{"compound": "trigonal SnHfS4", "space_group": "P-3m1, No. 164", "method": "r2SCAN+rVV10", "conventional cell volume (Z = 1) [Å³]": 135.9}